Calculated properties

[r2SCAN meta-GGA] CuNi2IO6 [R3]: conventional cell volume (hexagonal axes, Z = 3) = 321.7 Å³
[PET-OMat-S (machine-learned potential)] CoNi3Se4 [P-43m]: conventional cell volume (8 atoms) = 150.9 Å³
[r2SCAN meta-GGA] Mn2NiPt5 [Pbam]: conventional cell volume (16 atoms) = 230.7 Å³
[MACE-MPA-0 (machine-learned potential)] TaReMo2P4 [Pmm2]: conventional cell volume (8 atoms) = 113.6 Å³
[r2SCAN meta-GGA] Cu15Zn4Si [P4/mmm]: conventional cell volume = 237.0 Å³, number of formula units Z = 1, volume per atom = 11.85 Å³
[PET-MAD-S 1.6 (machine-learned potential)] NbCuRhAl [P4mm]: conventional cell volume = 56.98 Å³, number of formula units Z = 1, volume per atom = 14.24 Å³
[HSE03] Sr2Ag4ZnGe3 [P-4m2]: conventional cell volume = 220.5 Å³, number of atoms in the cell = 10
[r2SCAN meta-GGA] ordered Mg1.5Zn0.5Rh [Cmmm]: conventional cell volume = 183.7 Å³, number of atoms in the cell = 12, volume per atom = 15.31 Å³
[PET-OMAD-S+D3(BJ) (machine-learned potential)] Ca2MgSbBi [Cmc21]: conventional cell volume (20 atoms) = 552.3 Å³, volume per atom = 27.61 Å³
[optB88-vdW] CdI2-type VCl2 [P-3m1]: conventional cell volume (Z = 1) = 62.61 Å³
[r²SCAN+rVV10] Ra3Mn2S6 [I4/mmm]: conventional cell volume = 584.3 Å³, number of formula units Z = 2
[optB88-vdW] GeBi2Te4 [R-3m]: conventional cell volume (hexagonal axes, Z = 3) = 715.1 Å³
[r2SCAN meta-GGA] Sr2CaIrS6 [P21/c]: conventional cell volume (Z = 2) = 453.2 Å³
[r2SCAN meta-GGA] Pt3AlO2 [R-3m]: conventional cell volume (hexagonal axes) = 433.1 Å³, number of formula units Z = 6
[GGA-PBEsol] LiSb3O4Cl2 [Amm2]: conventional cell volume (Z = 2) = 323.0 Å³, volume per atom = 16.15 Å³
[GGA-PBEsol] ScSn2NbO6 [P4/mmm]: conventional cell volume = 131.0 Å³, number of formula units Z = 1
[r2SCAN meta-GGA] Ni2CuP2 [Cmcm]: conventional cell volume (Z = 4) = 259.6 Å³
[r2SCAN meta-GGA] InAl2Sb3 [P3m1]: conventional cell volume (Z = 1) = 188.1 Å³
[GGA-PBEsol] CdPbS2 [P-4m2]: conventional cell volume = 117.9 Å³, number of atoms in the cell = 4
[SevenNet-0 (machine-learned potential)] Ti2ZnO [Cmcm]: conventional cell volume = 202.0 Å³, number of atoms in the cell = 16
[r2SCAN meta-GGA] ordered RbMg0.5Hg0.5F3 [Fm-3m]: conventional cell volume (40 atoms) = 628.0 Å³
[rigid-ion Morse (force field)] Li2BaSnO4 [I-42m]: conventional cell volume = 222.4 Å³, number of atoms in the cell = 16
[r2SCAN meta-GGA] Hf3TiPt4 [Pm]: conventional cell volume (8 atoms) = 144.5 Å³
[GFN1-xTB (tight binding)] ordered AlAs0.75Sb0.25 [Pmm2]: conventional cell volume = 180.0 Å³, number of atoms in the cell = 8, volume per atom = 22.50 Å³
[GGA-PBE] CaCrF4 [I41md]: conventional cell volume = 366.2 Å³, number of formula units Z = 4
[GGA-PBE] AlIn2Ga3N6 [C2/m]: conventional cell volume = 256.3 Å³, number of atoms in the cell = 24
[r2SCAN meta-GGA] MnCdV2O7 [C2]: conventional cell volume = 290.8 Å³, number of atoms in the cell = 22
[r²SCAN+rVV10] C28H24N4O14S6 [P-1]: conventional cell volume (76 atoms) = 779.8 Å³, volume per atom = 10.26 Å³
[PET-OMat-S (machine-learned potential)] Ag2AuSn4 [C2/m]: conventional cell volume = 350.0 Å³, number of formula units Z = 2
[r2SCAN meta-GGA] RbBa2IrO4 [I4/mmm]: conventional cell volume (16 atoms) = 295.5 Å³
[rev-vdW-DF2] Re3S5Te [Cm]: conventional cell volume = 341.2 Å³, number of formula units Z = 2
[r2SCAN meta-GGA] Ca2CdP2 [Cmc21]: conventional cell volume (20 atoms) = 475.0 Å³, volume per atom = 23.75 Å³